AgCr₂S₄ (space group C2/m, #12)
functional: DFT (r2SCAN)
M_tot: 5.10 μB per formula unit

Ti3O2S4 (space group C2/m)
functional: DFT (r2SCAN)
M_tot: 0.00 μB per formula unit

TaSr₃F₁₁ (space group P2₁/c, #14)
functional: r2SCAN+rVV10
M_tot: 0.00 μB per formula unit

BeBaGeO₄ (space group Cm, #8)
functional: DFT (r2SCAN)
M_tot: 0.00 μB per formula unit

AuRuSc₂ (space group Fm3̄m, #225)
functional: r2SCAN+rVV10
M_tot: 0.00 μB per formula unit

TiKOTe (space group Pmm2, #25)
functional: DFT (PBEsol)
remark: another spin order may be lower
M_tot: 1.1 μB per formula unit

titanium azide trichloride (space group P1̄, #2)
functional: r2SCAN+rVV10
M_tot: 0.00 μB per formula unit

FeTeO₄ (space group Cmmm, #65)
functional: DFT-LDA
remark: not the ground state
M_tot: 4.14 μB per formula unit

AlH₃TeO₆ (space group P6₃, #173)
functional: r2SCAN+rVV10
M_tot: 0.00 μB per formula unit

Mn₇NiO₁₆ (space group P2/m, #10)
functional: DFT (r2SCAN)
M_tot: 0.00 μB per formula unit

Ni₄Y₃As₄ (space group Immm, #71)
functional: DFT (r2SCAN)
M_tot: 0.00 μB per formula unit

Y4Si3 (space group I-43d)
functional: DFT (r2SCAN)
M_tot: 0.00 μB per formula unit

WVSrBaO₆ (space group R3̄m, #166)
functional: hybrid DFT (HSE06)
M_tot: 0.00 μB per formula unit

SnCo₄Ge (space group Pmc2₁, #26)
functional: DFT (r2SCAN)
remark: another spin order may be lower
M_tot: 3.52 μB per formula unit

NaLuTaReO8 (space group I-4)
functional: DFT (r2SCAN)
M_tot: 0.00 μB per formula unit

PtPd₂Fe (space group Pmmm, #47)
functional: LAK
remark: another spin order may be lower
M_tot: 4.22 μB per formula unit